DFT results

Al$_3$PtRu$_2$ in Cmmm by PBEsol => unit cell volume 160.7 Å³, number of formula units Z 2
AlNiMoTa in F$\bar{4}$3m by r²SCAN => unit cell volume 234.4 Å³, number of formula units Z 4
A15 IrTi$_3$ by r²SCAN => unit cell volume (Z = 2) 125.3 Å³
Ga$_2$K in Imma by PBE => unit cell volume (Z = 4) 312.0 Å³